Computed values

At the LAK level, Bi₂CoO₆ (#162) (remark: other calculations of this phase find no net moment) shows a net moment per formula unit of 3.05 μB.